Crystal; Symmetry; Functional; Result
Ba3CeNi2O8; P-3m1; r2SCAN+U; "Ni–O nearest-neighbor distance 1.74 angstrom; Ce–O nearest-neighbor distance 2.22 angstrom; Ba–O nearest-neighbor distance 2.42 angstrom"
Ti6Zn2CN; No. 225; r²SCAN; "Ti–N nearest-neighbor distance 2.05 angstrom; Ti–C nearest-neighbor distance 2.06 angstrom; Ti–Zn nearest-neighbor distance 2.91 angstrom"
C34H22N6O14Zn4; No. 2; r2SCAN+rVV10; "O–H nearest-neighbor distance 0.98 angstrom; C–H nearest-neighbor distance 1.08 angstrom; C–O nearest-neighbor distance 1.24 angstrom; C–N nearest-neighbor distance 1.31 angstrom; C–C nearest-neighbor distance 1.38 angstrom; Zn–O nearest-neighbor distance 1.97 angstrom"
Tl2YUSe4 (thallium yttrium uranium selenide); No. 10; r2SCAN+rVV10; "Y–Se nearest-neighbor distance 2.88 angstrom; U–Se nearest-neighbor distance 2.93 angstrom; Tl–Se nearest-neighbor distance 3.28 angstrom"
NaCeTi2O6 (sodium cerium titanium oxide); No. 155; r2SCAN+U; "Ti–O nearest-neighbor distance 1.95 angstrom; Ce–O nearest-neighbor distance 2.38 angstrom; Na–O nearest-neighbor distance 2.40 angstrom"
CsAgSnCl6 (cesium silver tin chloride); No. 149; r2SCAN+rVV10; "Sn–Cl nearest-neighbor distance 2.45 angstrom; Ag–Cl nearest-neighbor distance 2.73 angstrom; Cs–Cl nearest-neighbor distance 3.42 angstrom"
La2IrSi (lanthanum iridium silicide); No. 38; r²SCAN; "Ir–Si nearest-neighbor distance 2.49 angstrom; La–Si nearest-neighbor distance 3.06 angstrom; La–Ir nearest-neighbor distance 3.08 angstrom"
Ca2Sb3; Pnna; r2SCAN+rVV10; "Sb–Sb nearest-neighbor distance 2.90 angstrom; Ca–Sb nearest-neighbor distance 3.21 angstrom"